formula	space group	method	result
GaInS3	P63/mmc	MACE-MPA-0 (machine-learned potential)	cell volume 215.1 Å³; number of atoms in the cell 10; volume per atom 21.51 Å³
Zn3CdSe2Te2	P3m1	r²SCAN	cell volume 217.1 Å³; number of formula units Z 1
ZnS (zinc(II) sulfide)	P3m1	Stillinger-Weber (force field)	cell volume 395.0 Å³; number of formula units Z 10
zinc-blende titanium mononitride	-	LDA	cell volume (Z = 4) 92.08 Å³
InGa2Bi3	P3m1	GGA-PBEsol	cell volume (Z = 1) 202.6 Å³
tetragonal potassium hexachlorostannate(IV)	-	GGA-PBEsol	cell volume 490.3 Å³; number of formula units Z 2
Na2BaMgC2O6F2	P-3m1	HSE	cell volume (Z = 1) 171.9 Å³; volume per atom 12.28 Å³
Pt3RhNb4	C2/m	r²SCAN	cell volume 256.2 Å³; number of atoms in the cell 16; volume per atom 16.01 Å³
Ti2Ta2Cr2C3	C2/m	MACE-MPA-0 (machine-learned potential)	cell volume 219.8 Å³; number of atoms in the cell 18
MgSrO2	I41/amd	SG4	cell volume 215.4 Å³; number of atoms in the cell 16
Pd3IrLa2As4	P-4m2	r²SCAN	cell volume 194.7 Å³; number of formula units Z 1
ZrSSe	P3m1	r2SCAN+rVV10	cell volume 218.1 Å³; number of formula units Z 3
In5P2As3	R3m	rev-vdW-DF2	cell volume (hexagonal axes, 30 atoms) 849.1 Å³
FeInGaO4	P2/m	r2SCAN+U	cell volume (Z = 2) 166.2 Å³
Nb6Zr3Mg	P4/mmm	r²SCAN	cell volume 199.7 Å³; number of atoms in the cell 10; volume per atom 19.97 Å³
CuCa2S3	Immm	GGA-PBEsol	cell volume 242.9 Å³; number of atoms in the cell 12
Hg6S4SeTe	P3m1	MACE-MPA-0 (machine-learned potential)	cell volume (Z = 1) 352.7 Å³
CoAs2 (cobalt diarsenide)	Pnnm	WC	cell volume (6 atoms) 92.33 Å³
Ni3NaO6Br	P1	r2SCAN+rVV10	cell volume (11 atoms) 145.9 Å³; volume per atom 13.26 Å³
PbSi2CGe2	P3m1	PET-MAD-S 1.6 (machine-learned potential)	cell volume 123.1 Å³; number of formula units Z 1; volume per atom 20.51 Å³
AlInPSb	P3m1	BEEF-vdW	cell volume 114.2 Å³; number of formula units Z 1
Ga5AuCa	P4/mmm	r²SCAN	cell volume (Z = 1) 135.9 Å³; volume per atom 19.42 Å³
Hf4Pt4TlInSb2	I-4	r²SCAN	cell volume (24 atoms) 512.4 Å³
Ba6NaCd2In3	Immm	r²SCAN	cell volume 944.7 Å³; number of formula units Z 2; volume per atom 39.36 Å³